First-principles data

Calculations on intermetallic WNi<sub>9</sub>Zn<sub>2</sub> (space group P4/mmm) with r2SCAN yield a total magnetic moment per atom of 0.00 μB/atom. With r2SCAN, we obtain for the platinum vanadium sulfide PtVS<sub>2</sub> (space group P6<sub>3</sub>/mmc) a total magnetic moment per atom of 0.00 μB/atom. With PBEsol, we obtain for ZrSiS (space group P4/nmm) a total magnetic moment per atom of 0.00 μB/atom. Calculations on La10Zn6O21 (space group Pm) with r2SCAN+U yield a total magnetic moment per atom of 0.00 μB/atom. Calculations on Yb<sub>4</sub>(AsO<sub>2</sub>)<sub>2</sub>(AsO<sub>3</sub>)(AsO<sub>4</sub>) (space group P1) with r2SCAN yield a total magnetic moment per atom of 0.00 μB/atom. Calculations on Ba2AsN2 (space group C2/m) with r2SCAN+rVV10 yield a total magnetic moment per atom of 0.00 μB/atom. Calculations on Fe<sub>2</sub>AsI (space group R3m) (at 1.5 GPa) with rev-vdW-DF2 yield a total magnetic moment per atom of 0.50 μB/atom. Calculations on the barium cobalt vanadium oxide BaCoV<sub>2</sub>O<sub>8</sub> (space group P-3) with r2SCAN+U yield a total magnetic moment per atom of 0.08 μB/atom. With GAM, we obtain for intermetallic MnIr<sub>4</sub>CuAl<sub>2</sub> (space group P4/mmm) (using the MnIr<sub>4</sub>CuGa<sub>2</sub> cell parameters) (remark: doubtful) a total magnetic moment per atom of 0.00 μB/atom. With r2SCAN+rVV10, we obtain for Ag3ZrCl8 (space group C222) a total magnetic moment per atom of 0.03 μB/atom. Calculations on the nickel indium nitride Ni<sub>4</sub>In<sub>2</sub>N (space group I4<sub>1</sub>/amd) with r2SCAN yield a total magnetic moment per atom of 0.00 μB/atom. Calculations on In<sub>2</sub>Ta<sub>3</sub>HSe<sub>6</sub> (space group P-3c1) with r2SCAN+rVV10 yield a total magnetic moment per atom of 0.00 μB/atom. Calculations on La6Co2In (space group Immm) with r2SCAN yield a total magnetic moment per atom of 0.00 μB/atom. With HSE06+D3, we obtain for the bismuth copper cobalt oxide Bi<sub>2</sub>CuCoO<sub>6</sub> (space group P2<sub>1</sub>/m) a total magnetic moment per atom of 0.00 μB/atom. With r2SCAN, we obtain for intermetallic Ti<sub>5</sub>Fe<sub>4</sub>Ni (space group P4/mmm) a total magnetic moment per atom of 0.14 μB/atom. Calculations on the molybdenum fluoride MoF<sub>3</sub> (space group R-3c) with r2SCAN+U yield a total magnetic moment per atom of 0.00 μB/atom.